Crystal  Symmetry  System  Method  Result  measured
OsO2  P42/mnm  at 5 GPa  DFT-PBE  minimum optical phonon frequency ω<sub>min</sub> at the Γ point (imaginary modes negative) 152.6 cm^-1  -
cuprite cuprous oxide  -  +1% biaxial strain in the (001) plane  GW (G₀W₀@PBE)  computed smallest direct gap 1.067 eV  unstrained Cu2O (Pn-3m): band gap = 2.02 eV
cubic Mg<sub>3</sub>NF<sub>3</sub>  Pm-3m  +2.4% biaxial strain in the (111) plane, other dimensions held  DFT-PBEsol  minimum optical phonon frequency ω<sub>min</sub> at the Γ point (imaginary modes negative) 186.3 cm^-1  -
orthorhombic yttrium nickelate  -  double counting: following, kelvin: 600  PBEsol+DMFT at 600 K, paramagnetic  charge gap of the paramagnetic DMFT solution 0.0 eV; DFT+DMFT mass enhancement factor 3.1; coefficient of the T-linear electronic heat capacity per formula unit in DMFT 14.9 mJ/(mol K²); max. long-lived local moment m<sub>z</sub> (DMFT, PM phase) 0.7 μ_B; largest DMFT instantaneous local moment m<sub>inst</sub> along the spin quantisation axis 1.41 μ_B  -
γ-CuBr  F-43m  -1% uniaxial strain along [111]  DFT-PBEsol  minimum optical phonon frequency ω<sub>min</sub> at the Γ point (imaginary modes negative) 147.1 cm^-1  -
monoclinic NaTaF<sub>4</sub>  P2<sub>1</sub>/c  -  a study of an altermagnet's splitting in HSE06 (with r2SCAN+rVV10's k-mesh correction)  average altermagnetic splitting ⟨ΔE⟩ from HSE06 0.007 eV  -
hexagonal Ba<sub>3</sub>N  P6<sub>3</sub>/mcm  wavelength: 633, thickness: 10  DFT-r2SCAN  minimum plasma frequency over polarization directions 2.23 eV; plasmonic FOM (−Re ε/Im ε) at 633 nm 0.00; hyperbolic bandwidth 0.00 eV  -
tetragonal Rb<sub>2</sub>BaOs<sub>2</sub>O<sub>7</sub>  I4/mmm  -  DFT-r2SCAN  ΔE<sub>f</sub> -1.72 eV atom⁻¹  -
monoclinic Li<sub>2</sub>Zn<sub>2</sub>SiTe<sub>5</sub>  C2  -  DFT-r2SCAN  effective mass of electrons 1.25 mₑ  -
KCr(C2O4)2·2H2O  C2/m  -  r2SCAN+U  D<sub>calc</sub> 2.15 g/cm³; formation energy with respect to competing phases 54 meV atom⁻¹  -
rhombohedral ordered Mg<sub>0.5</sub>Zn<sub>0.5</sub>O  R-3m  +4.5% biaxial strain in the (0001) plane  DFT-PBEsol  polycrystalline transverse sound velocity 3.523 km s⁻¹; Debye temperature (elastic) 541.3 K  -
hexagonal Sc<sub>2</sub>Ge  P6<sub>3</sub>/mmc  -  DFT-PBEsol  electronic density of states near the Fermi level (within about 0.2 eV) 1.329 states/eV per atom; G<sub>H</sub> 39.87 GPa; Hill Young's modulus E<sub>H</sub> 103.8 GPa; elastic stiffness c11 140.8 GPa; elastic stiffness c12 95.68 GPa; elastic stiffness c13 40.41 GPa  -
epsilon-hafnium dihydride  -  -  DFT-r2SCAN  basal-plane ρλ 19.46 10⁻¹⁶ Ω m²; ρ<sub>0</sub> × λ (∥ c) 18.21 10⁻¹⁶ Ω m²  -
anosovite-type tantalum(V) nitride  -  -  DFT-r2SCAN  B<sub>0</sub> 260 GPa; G 109 GPa; E-modulus 286 GPa  -
GdV2Fe4Ga6  Immm  -  DFT-r2SCAN  D<sub>calc</sub> 7.66 g/cm³; formation energy with respect to competing phases 71 meV atom⁻¹; atomisation energy per atom 4.03 eV atom⁻¹; DOS at E<sub>F</sub> 0.50 per eV per atom  -
cubic CaAuSn  F-43m  -  DFT-r2SCAN  magnetic moment per atom 0.00 μB/atom  -